Simulation summary

I4/mmm Ba2PbO4(001) on I-42d CuAlTe2(001) by r2SCAN+rVV10 with HSE06 band edges → barrier height for holes going from Ba<sub>2</sub>PbO<sub>4</sub> to CuAlTe<sub>2</sub> -0.84 eV, barrier height for electrons going from CuAlTe<sub>2</sub> to Ba<sub>2</sub>PbO<sub>4</sub> -0.55 eV
PdCa<sub>2</sub>P<sub>3</sub> (Fmmm) by r²SCAN → DOS at E<sub>F</sub> 0.33 per eV per atom
GaZnMn<sub>6</sub>Nb<sub>2</sub>Zr<sub>2</sub> (P-3m1) by r²SCAN → net magnetization 0.00 μB per atom
CoVSi (F-43m), +0.8% biaxial strain in the (001) plane by PBEsol+DMFT → largest persistent d-electron local moment in the paramagnet 0.079 μB, largest unscreened (instantaneous) d-shell local moment 1.831 μB
Al<sub>5</sub>AuIrLa (Imm2) by r²SCAN → real part of the dielectric function at 633 nm 0.71, ε″(633 nm) 23
SrAlSiH (P3m1) by r²SCAN → calculated smallest direct band-gap energy E<sub>g</sub>,dir 1.49 eV
Rb2LiVCl6 (C2/m) by r2SCAN+U and HSE06 → centre of the most intense infrared absorption band 248 1/cm, integrated intensity of the strongest infrared absorption band 562 km/mol, total integrated IR intensity 2168 km/mol, highest LO frequency of the IR-active modes 359 1/cm
BeCa<sub>2</sub>Sb<sub>2</sub> (Ibam), temperature: 300, grain: 50 by Boltzmann equation in PET-MAD, on a structure that the potential relaxed and DFT didn't → isotropic average of the lattice thermal conductivity κ<sub>l</sub> at room temperature from MLP-based BTE calculations 3.73 W/(m·K), maximum directional lattice thermal conductivity κ<sub>lat</sub> at room temperature (BTE with MLIP force constants) 4.13 W/(m·K), smallest eigenvalue of κ<sub>lat</sub> (ML potential, phonon BTE, T = 300 K) 3.26 W/(m·K), κ<sub>ph</sub> anisotropy ratio (max/min, 300 K, MLFF + BTE) 1.27, mean phonon thermal conductivity κ<sub>ph</sub> at room temperature for isotopically pure material (Boltzmann transport, machine-learned force field) 3.76 W/(m·K), MLIP-BTE average phonon linewidth normalized by frequency at room temperature 1.26 %